Computed values

## LiRaF3 (Pm-3m)
r2SCAN results
r2SCAN high-frequency relative permittivity: 2.55

## Ca2BiCl (R-3m)
r2SCAN results
r2SCAN high-frequency relative permittivity: 6.64

## orthorhombic Cs2CaSnO4 (Pnma)
r2SCAN results
r2SCAN high-frequency relative permittivity: 3.09

## orthorhombic Rb2(NO2)Cl (Pmc2_1)
r2SCAN results
r2SCAN high-frequency relative permittivity: 2.44

## orthorhombic Ba2LaGaO5 (Pbcm)
r2SCAN results
r2SCAN high-frequency relative permittivity: 4.06

## tetragonal K2MgC4 (I-42d)
r2SCAN results
r2SCAN high-frequency relative permittivity: 2.67

## monoclinic RbOCN (Cm)
r2SCAN results
r2SCAN high-frequency relative permittivity: 2.33

## orthorhombic BaZnOS (Cmcm)
r2SCAN results
r2SCAN high-frequency relative permittivity: 4.76

## tetragonal Pb2InBr5 (I4/mcm)
r2SCAN results
r2SCAN high-frequency relative permittivity: 5.79

## Lu2WO6 (P2/c)
r2SCAN results
r2SCAN high-frequency relative permittivity: 4.62

## cubic Ba8HfSn7O24 (Pm-3m)
r2SCAN results
r2SCAN high-frequency relative permittivity: 4.29

## cubic Cs2HfCl6 (Fm-3m)
r2SCAN results
r2SCAN high-frequency relative permittivity: 2.75

## beta-MgMoO4
r2SCAN results
r2SCAN high-frequency relative permittivity: 3.17

## Ba(OH)F (Imm2)
r2SCAN results
r2SCAN high-frequency relative permittivity: 2.53

## orthorhombic Si2ON2 (Cmc2_1)
r2SCAN results
r2SCAN high-frequency relative permittivity: 3.19

## orthorhombic BaLuCuSe3 (Cmcm)
r2SCAN results
r2SCAN high-frequency relative permittivity: 6.76

## trigonal Sr6N3HI2 (P-3m1)
r2SCAN results
r2SCAN high-frequency relative permittivity: 5.08

## BeV2O6 (C2)
r2SCAN results
r2SCAN high-frequency relative permittivity: 4.52

## trigonal Lu2CuSe3Cl (P3m1)
r2SCAN results
r2SCAN high-frequency relative permittivity: 6.60

## orthorhombic La2SnS5 (Pbam)
r2SCAN results
r2SCAN high-frequency relative permittivity: 10.00

## cubic Ca3PbO4 (Pm-3m)
r2SCAN results
r2SCAN high-frequency relative permittivity: 5.75

## monoclinic Cs2HI3Cl2 (C2/m)
r2SCAN results
r2SCAN high-frequency relative permittivity: 3.40

## cubic LuHO (F-43m)
r2SCAN results
r2SCAN high-frequency relative permittivity: 4.61

## BOF (Pca21)
r2SCAN results
r2SCAN high-frequency relative permittivity: 2.22